Computed values

| Compound | Space group | Theory | net magnetic moment μ [μ_B/atom] |
|---|---|---|---|
| RbCr2H6F | #36 | r²SCAN | 0.0 |
| sodium iron oxide NaFe11O16 | #8 | r2SCAN+U | 0.5 |